DFT results

We ran PBE+D3(BJ) on InGaSe2 (P3m1, no. 156) and found that its unit cell volume is 214.1 Å³ and its number of atoms in the cell is 8.

We ran SevenNet-0 (machine-learned potential) on ZrCrGe (I4/mmm, no. 139) and found that its unit cell volume is 196.1 Å³ and its number of atoms in the cell is 12.

We ran DFT-r2SCAN on AuGaZrO4 (P-1) and found that its unit cell volume is 205.1 Å³, its number of formula units Z is 2 and its volume per atom is 14.65 Å³.

We ran r2SCAN+rVV10 on CsTlBr2 (Amm2, no. 38) and found that its unit cell volume is 305.4 Å³, its number of formula units Z is 2 and its volume per atom is 38.18 Å³.